When Zn4O3S (I-42m, #121) is calculated with PBEsol, the unit cell volume is 214.3 Å³ and the number of formula units Z is 2.

We ran PET-OMAD-S (machine-learned potential) on ZrMg2O4 (Imma, #74) and found that its cell volume V is 330.6 Å³ and its number of formula units Z is 4.

When Gd3SbO3 (C2/m, #12) is calculated with SevenNet-l3i5 (machine-learned potential) (remark: not the ground state), the unit cell volume is 549.2 Å³ and the number of formula units Z is 4.

When cubic SnSrO3 (Pm-3m, #221) is calculated with LDA, the unit cell volume is 66.08 Å³ and the number of atoms in the cell is 5.

When Ni3Cu (R-3m) is calculated with EAM (force field), the volume of the unit cell (hexagonal axes) is 134.4 Å³ and the number of formula units Z is 3.

When TiInF5 (Imm2, #44) is calculated with r2SCAN+SOC, the unit cell volume is 267.8 Å³ and the number of atoms in the cell is 14.

We ran r2SCAN+rVV10 on AlHgSiSb3 (P4/nmm, #129) and found that its unit cell volume is 293.0 Å³ and its number of atoms in the cell is 12.

When Tm5RbS8 (C2/m, #12) is calculated with r2SCAN+rVV10, the volume of the unit cell (Z = 2) is 709.0 Å³ and the volume per atom is 25.32 Å³.

We ran r²SCAN on Sr2SnTiO6 (I4/m) and found that its volume of the conventional unit cell (Z = 2) is 251.5 Å³ and its volume per atom is 12.58 Å³.

We ran rVV10 on WMoTe4 (Cmm2) and found that its cell volume V is 325.3 Å³, its number of atoms in the cell is 12 and its volume per atom is 27.11 Å³.

When SnC (R3m, #160) is calculated with r2SCAN+SOC, the volume of the conventional unit cell (hexagonal axes) is 2697 Å³, the number of formula units Z is 84 and the volume per atom is 16.06 Å³.

When Cu2Hf2GeSiAs2 (P-4m2, #115) is calculated with PET-OMat-S (machine-learned potential), the volume of the conventional unit cell is 130.4 Å³ and the number of formula units Z is 1.